Computed values

palladium titanium telluride Pd2TiTe3 (space group #11) / r2SCAN+rVV10 / C44 29.6 GPa / C55 15.1 GPa / C66 14.2 GPa / C15 -1.3 GPa / C25 -6.6 GPa / C35 -15.1 GPa
Ba3IrAu (space group P21/m) / r2SCAN meta-GGA / C44 12.2 GPa / C55 6.9 GPa / C66 11.5 GPa / C15 -2.0 GPa / C25 0.0 GPa / C35 -4.9 GPa
Al5C3N (space group #186) / r2SCAN meta-GGA / C11 354 GPa / C12 119 GPa / C13 61.3 GPa / C33 393 GPa / C44 111 GPa
barium magnesium chromium fluoride BaMgCrF7 (space group #14) / r2SCAN+U / C11 92.4 GPa / C12 48.4 GPa / C13 42.4 GPa / C22 101 GPa / C23 38.0 GPa / C33 131 GPa
thallium iron fluoride TlFeF4 (space group #15) / r2SCAN+U / C44 47.5 GPa / C55 24.2 GPa / C66 22.2 GPa / C15 7.3 GPa / C25 -1.1 GPa / C35 -12.7 GPa
titanium tungsten oxide TiWO4 (space group #10) / r2SCAN+U / C46 2.2 GPa
Sc-Cu-Zn compound ScCu2Zn5 (space group #71) / r2SCAN meta-GGA / C11 91.6 GPa / C12 102 GPa / C13 68.6 GPa / C22 147 GPa / C23 88.9 GPa / C33 177 GPa
C5H6N2O5 (space group #2) / r2SCAN+rVV10 / C24 -14.2 GPa / C25 10.7 GPa / C26 -12.1 GPa / C34 -21.3 GPa / C35 -4.6 GPa / C36 -9.4 GPa
Sr-Pd-Sn compound SrPdSn3 (space group #107) / r2SCAN meta-GGA / C11 83.0 GPa / C12 51.3 GPa / C13 54.1 GPa / C33 90.4 GPa / C44 21.8 GPa / C66 24.3 GPa
Y-Fe-Al compound Y4Fe4Al (space group #12) / r2SCAN meta-GGA / C11 101 GPa / C12 49.5 GPa / C13 47.7 GPa / C22 103 GPa / C23 60.4 GPa / C33 90.1 GPa
BaSb2F12 (space group P-1) / r2SCAN+rVV10 / C44 20.8 GPa / C55 16.3 GPa / C66 20.4 GPa / C14 -3.5 GPa / C15 5.4 GPa / C16 -5.6 GPa
ThCr2Si2-type SmIr2Si2 / r2SCAN meta-GGA / C11 330 GPa / C12 145 GPa / C13 99.6 GPa / C33 283 GPa / C44 116 GPa / C66 154 GPa
Tl2CeAg2S4 (space group C2/m) / r2SCAN+rVV10 / C46 3.7 GPa
lanthanum gallium germanide La2Ga3Ge (space group #25) / r2SCAN meta-GGA / C44 58.2 GPa / C55 65.8 GPa / C66 62.2 GPa
Au-In-Bi compound Au3InBi (space group #11) / r2SCAN meta-GGA (remark: elastically unstable) / C46 -12.3 GPa
Nd-Au-Bi compound Nd3Au3Bi4 (space group #220) / r2SCAN+rVV10 / C11 127 GPa / C12 54.1 GPa / C44 42.4 GPa
HfTi2NiCu2Al3 (space group #38) / r2SCAN meta-GGA / C11 202 GPa / C12 113 GPa / C13 112 GPa / C22 237 GPa / C23 88.8 GPa / C33 229 GPa
calcium manganese nitride Ca3Mn3N5 (space group #2) / r2SCAN meta-GGA / C45 2.9 GPa / C46 -10.5 GPa / C56 -5.7 GPa
barium titanium oxide BaTi8O16 (space group #2) / r2SCAN+U / C44 21.3 GPa / C55 76.1 GPa / C66 75.2 GPa / C14 -14.4 GPa / C15 -2.0 GPa / C16 5.7 GPa
Pt2B (space group Fddd) / r2SCAN meta-GGA / C44 13.3 GPa / C55 21.2 GPa / C66 147 GPa
AsOF (space group Cc) / r2SCAN+rVV10 and r2SCAN / C46 0.1 GPa
manganese iron rhodium silicide MnFeRhSi (space group #216) / r2SCAN meta-GGA / C11 265 GPa / C12 143 GPa / C44 121 GPa
Y6Si2Te3Se (space group #12) / r2SCAN+rVV10 / C46 -9.1 GPa
Sn(SCN)2 (stannous thiocyanate) (space group #2) / r2SCAN+rVV10 / C11 15.8 GPa / C12 9.7 GPa / C13 12.4 GPa / C22 62.4 GPa / C23 8.6 GPa / C33 23.0 GPa